crystal  symmetry  theory  result
Na2AgCl3  Immm  PET-OMat-S+D3(BJ) (machine-learned potential)  unit cell volume 256.5 Å³; number of atoms in the cell 12
Cu3TlTe3  #148  r2SCAN+rVV10  conventional cell volume (hexagonal axes) 1075 Å³; number of atoms in the cell 42; volume per atom 25.60 Å³